Calculations on BHf₄N₂ (space group Cmcm) with r2SCAN yield an unscreened plasma frequency of 3.12 eV, a root-mean-square Fermi velocity of 4.28 ×10⁵ m/s, a resistivity–mean free path product (ρλ) of 24.1 ×10⁻¹⁶ Ω m², a lowest plasma frequency ωp of 2.71 eV, a maximum plasma energy ħω_p of 3.48 eV and a ρλ along the most favorable axis of 19.7 ×10⁻¹⁶ Ω m².

Calculations on the rubidium ytterbium hafnium fluoride RbYbHfF₇ (space group Cmcm) with r2SCAN yield an unscreened plasma frequency of 0.39 eV, a root-mean-square Fermi velocity of 1.25 ×10⁵ m/s, a resistivity–mean free path product (ρλ) of 748 ×10⁻¹⁶ Ω m², a lowest plasma frequency ωp of 0.39 eV, a maximum plasma energy ħω_p of 0.41 eV and a ρλ along the most favorable axis of 721 ×10⁻¹⁶ Ω m².